Computed values

Task: estimate the DFT-r2SCAN result for NiPdScSi3 (I4/mmm).
Answer: unit cell volume 358.8 Å³, number of formula units Z 4 and volume per atom 14.95 Å³

Q: What does EAM (force field) give for L10 AgAu (P4/mmm)?
A: The unit cell volume (2 atoms) is 33.50 Å³.

Task: estimate the DFT-PBEsol result for alpha-MnMoO4-type CrO4V.
Answer: unit cell volume 552.4 Å³ and number of formula units Z 8

Task: estimate the r2SCAN+rVV10 result for L12 Pt3Sc.
Answer: unit cell volume 62.68 Å³ and number of atoms in the cell 4

Q: What does DFT-r2SCAN give for SrNiO3 (P63mc)?
A: The unit cell volume is 120.1 Å³, the number of atoms in the cell is 10 and the volume per atom is 12.01 Å³.

Q: What does DFT-r2SCAN give for Ni3Y4Zn (Pmm2)?
A: The unit cell volume (Z = 1) is 166.5 Å³.

Task: estimate the r2SCAN+rVV10 result for Ca2Cl6Mo (Pmm2).
Answer: unit cell volume 450.4 Å³ and number of atoms in the cell 18

Task: estimate the N12 result for CdHgS4Zn2 (Fmm2).
Answer: unit cell volume 705.1 Å³ and number of formula units Z 4

Task: estimate the DFT-r2SCAN result for CCoY (P42/mmc).
Answer: unit cell volume (Z = 2) 91.62 Å³ and volume per atom 15.27 Å³

Q: What does PET-OMat-S (machine-learned potential) give for C4TaV2W (C2/m)?
A: The unit cell volume is 160.0 Å³, the number of formula units Z is 2 and the volume per atom is 10.00 Å³.

Task: estimate the PET-OMat-S (machine-learned potential) result for Au2CdGa2La (P-3m1).
Answer: unit cell volume 129.5 Å³ and number of atoms in the cell 6

Task: estimate the PET-OMAD-S (machine-learned potential) result for NiPdSi2 (Pmn21).
Answer: unit cell volume (8 atoms) 106.2 Å³

Q: What does DFT-PBE give for BiO3Sc (Cm)?
A: The unit cell volume is 289.4 Å³, the number of atoms in the cell is 20 and the volume per atom is 14.47 Å³.

Task: estimate the DFT-PBE result for CuPt-type GaAs0.5Sb0.5.
Answer: unit cell volume (hexagonal axes, 12 atoms) 322.9 Å³ and volume per atom 26.91 Å³

Q: What does r2SCAN+U give for Sr2FeO3 (Immm)?
A: The unit cell volume is 180.1 Å³, the number of atoms in the cell is 12 and the volume per atom is 15.01 Å³.

Q: What does rev-vdW-DF2 give for HfMoTe10Ti3 (P3m1)?
A: The unit cell volume is 399.3 Å³ and the number of formula units Z is 1.

Q: What does DFT-r2SCAN give for Co2Ni3 (I4/mmm)?
A: The unit cell volume (10 atoms) is 105.9 Å³.

Task: estimate the DFT (LDA) result for Cu3Ni (Pm-3m).
Answer: unit cell volume (4 atoms) 42.42 Å³

Task: estimate the DFT-r2SCAN result for CsFeGeO4 (P63).
Answer: unit cell volume (Z = 2) 254.0 Å³

Task: estimate the PBE0 result for NaO6ScTi2 (Pmc21).
Answer: unit cell volume 207.2 Å³ and number of formula units Z 2

Task: estimate the rev-vdW-DF2 result for HfS2Se4Zr2 (P3m1).
Answer: unit cell volume 216.9 Å³ and number of formula units Z 1

Task: estimate the r2SCAN+rVV10 result for IIn2N (P-6m2).
Answer: unit cell volume (8 atoms) 223.8 Å³

Q: What does DFT-PBEsol give for rock-salt CV?
A: The unit cell volume (8 atoms) is 70.49 Å³ and the volume per atom is 8.811 Å³.

Task: estimate the DFT-r2SCAN result for CaCl4Tl2 (C2/m).
Answer: unit cell volume 420.7 Å³ and number of formula units Z 2